compound & space group & theory & result \\
\hline
C$_{2}$TaZr & R$\bar{3}$m & rev-vdW-DF2 & cell volume (hexagonal axes, 12 atoms) 142.3 Å³ \\
CaO$_{8}$Sn$_{3}$Sr & Cm & B3LYP & conventional cell volume 384.1 Å³; number of atoms in the cell 26; volume per atom 14.77 Å³ \\